DFT results

ordered BaSe0.2S0.8 (space group Immm, orthorhombic), hole carriers | HSE06 with spin–orbit coupling | highest power factor over relaxation time (300 K): 16 ×10¹⁰ W/(m K² s) | highest power factor over relaxation time (600 K): 32 ×10¹⁰ W/(m K² s) | highest power factor over relaxation time (900 K): 46 ×10¹⁰ W/(m K² s)
MgS (space group F-43m), electrons | r²SCAN with spin–orbit coupling | highest power factor over relaxation time (300 K): 7.9 ×10¹⁰ W/(m K² s) | highest power factor over relaxation time (600 K): 26 ×10¹⁰ W/(m K² s) | highest power factor over relaxation time (900 K): 49 ×10¹⁰ W/(m K² s)
Ag2W2O7 (space group P-1, triclinic), hole carriers | HSE06 with spin–orbit coupling | highest power factor over relaxation time (300 K): 10 ×10¹⁰ W/(m K² s) | highest power factor over relaxation time (600 K): 14 ×10¹⁰ W/(m K² s) | highest power factor over relaxation time (900 K): 14 ×10¹⁰ W/(m K² s)
Hf3Ir5B2 (space group P4/mbm, tetragonal), conduction electrons | HSE06 with spin–orbit coupling | highest power factor over relaxation time (600 K): 0.0096 ×10¹⁰ W/(m K² s) | highest power factor over relaxation time (900 K): 0.22 ×10¹⁰ W/(m K² s)
ordered Mg0.5Zn0.5SiP2 (space group I-4, tetragonal), hole carriers | HSE06 with spin–orbit coupling | highest power factor over relaxation time (300 K): 19 ×10¹⁰ W/(m K² s) | highest power factor over relaxation time (600 K): 55 ×10¹⁰ W/(m K² s) | highest power factor over relaxation time (900 K): 81 ×10¹⁰ W/(m K² s)
BaZnTiSe4 (space group P4/nbm, tetragonal), hole carriers | r²SCAN with spin–orbit coupling | highest power factor over relaxation time (300 K): 8.3 ×10¹⁰ W/(m K² s) | highest power factor over relaxation time (600 K): 18 ×10¹⁰ W/(m K² s)
CaNb2O3(PO4)2 (space group C2/c), holes | HSE06 with spin–orbit coupling | highest power factor over relaxation time (300 K): 4.8 ×10¹⁰ W/(m K² s)
Ca3P4 (space group Fdd2), holes | r²SCAN with spin–orbit coupling (remark: The undoped crystal's own electrons and holes change the coefficient by 10 μV/K or more up to 10¹⁹ per cm³ at 900 K, and the second set's often at heavier doping and lower temperature too. Those values hang on the gap, and on giving electrons and holes the same relaxation time. r2SCAN usually makes a gap too narrow. HSE06 gives these bands a gap of 1.47 eV) | highest power factor over relaxation time (300 K): 15 ×10¹⁰ W/(m K² s) | highest power factor over relaxation time (600 K): 25 ×10¹⁰ W/(m K² s) | highest power factor over relaxation time (900 K): 34 ×10¹⁰ W/(m K² s)
CdSnSbP (space group Cc, monoclinic), hole carriers | r²SCAN with spin–orbit coupling (remark: The undoped crystal's own electrons and holes change the coefficient by 10 μV/K or more up to 10¹⁸ per cm³ at 600 K and up to 10¹⁹ at 900 K, and the second set's often at heavier doping and lower temperature too. Those values, of which some even have their sign reversed, hang on the gap, and on giving electrons and holes the same relaxation time. r2SCAN usually makes a gap too narrow. HSE06 gives these bands a gap of 0.56 eV) | highest power factor over relaxation time (with a coefficient of at least 100 microvolt per K, 300 K): 5.5 ×10¹⁰ W/(m K² s) | highest power factor over relaxation time (with a coefficient of at least 100 microvolt per K, 600 K): 22 ×10¹⁰ W/(m K² s)
Sc2(CN2)3 (space group C2/m), electrons | HSE06 with spin–orbit coupling | highest power factor over relaxation time (300 K): 13 ×10¹⁰ W/(m K² s) | highest power factor over relaxation time (600 K): 26 ×10¹⁰ W/(m K² s) | highest power factor over relaxation time (900 K): 37 ×10¹⁰ W/(m K² s)
Ba3In(BO3)3 (space group R-3, rhombohedral), hole carriers | HSE06 with spin–orbit coupling (remark: The holes are so heavy that they may hop rather than move in bands, which the calculation assumes) | highest power factor over relaxation time (300 K): 7.9 ×10¹⁰ W/(m K² s) | highest power factor over relaxation time (600 K): 8.5 ×10¹⁰ W/(m K² s) | highest power factor over relaxation time (900 K): 8.1 ×10¹⁰ W/(m K² s)
CsNdS2 (space group R-3m, rhombohedral), hole carriers | hybrid DFT (HSE06) | highest power factor over relaxation time (with a coefficient of at least 100 microvolt per K, 300 K): 14 ×10¹⁰ W/(m K² s)
Ag2ZnGeSe4 (space group I-4, tetragonal), hole carriers | HSE06 with spin–orbit coupling | highest power factor over relaxation time (300 K): 9.4 ×10¹⁰ W/(m K² s) | highest power factor over relaxation time (600 K): 28 ×10¹⁰ W/(m K² s) | highest power factor over relaxation time (900 K): 43 ×10¹⁰ W/(m K² s)
BaZrO3 (space group R-3c, rhombohedral), conduction electrons | r²SCAN with spin–orbit coupling | highest power factor over relaxation time (with a coefficient of at least 100 microvolt per K, 300 K): 13 ×10¹⁰ W/(m K² s) | highest power factor over relaxation time (with a coefficient of at least 100 microvolt per K, 600 K): 43 ×10¹⁰ W/(m K² s)
CsB3H8 (space group Cmcm, orthorhombic), conduction electrons | r²SCAN with spin–orbit coupling | highest power factor over relaxation time (300 K): 18 ×10¹⁰ W/(m K² s) | highest power factor over relaxation time (600 K): 37 ×10¹⁰ W/(m K² s) | highest power factor over relaxation time (900 K): 47 ×10¹⁰ W/(m K² s)
CuGe2P3 (space group Cc, monoclinic), conduction electrons | r²SCAN with spin–orbit coupling (remark: The undoped crystal's own electrons and holes change the coefficient by 10 μV/K or more up to 10¹⁸ per cm³ at 300 K, up to 10¹⁹ at 600 K and up to 10²⁰ at 900 K, and the second set's often at heavier doping and lower temperature too. Those values hang on the gap, and on giving electrons and holes the same relaxation time. r2SCAN usually makes a gap too narrow. HSE06 gives these bands a gap of 0.64 eV) | highest power factor over relaxation time (with a coefficient of at least 100 microvolt per K, 300 K): 3.7 ×10¹⁰ W/(m K² s) | highest power factor over relaxation time (with a coefficient of at least 100 microvolt per K, 600 K): 27 ×10¹⁰ W/(m K² s)
ordered Hg0.5Zn0.5S (space group I-42d, tetragonal), conduction electrons | HSE06 with spin–orbit coupling | highest power factor over relaxation time (300 K): 1.5 ×10¹⁰ W/(m K² s) | highest power factor over relaxation time (600 K): 4.1 ×10¹⁰ W/(m K² s) | highest power factor over relaxation time (900 K): 7.4 ×10¹⁰ W/(m K² s)